First-principles data

Within LDA, Ga2SbCl [P-6m2] is found to have a cell volume (8 atoms) of 207.7 Å³.
Ba4La12Ni16Sn29Sb3 [Cmm2] was studied in r2SCAN, where its cell volume equals 3095 Å³ and its number of atoms in the cell equals 128.